Computed values

Task: estimate the r2SCAN+rVV10 result for In5As3Se3 [Pmm2].
Answer: pressure coefficient of the band gap dE_g/dP 44.5 meV/GPa, calculated volumetric deformation potential of the energy gap -1.71 eV, calculated slope of the minimum direct gap vs. ln(V/V_0) -1.72 eV and bulk modulus B 38.4 GPa

Task: estimate the r²SCAN result for magnesium tantalum nitride (Mg2TaN3) [Cmc21].
Answer: pressure coefficient of the band gap dE_g/dP -4.8 meV/GPa, calculated volumetric deformation potential of the energy gap 0.61 eV, calculated slope of the minimum direct gap vs. ln(V/V_0) -0.06 eV and bulk modulus B 127 GPa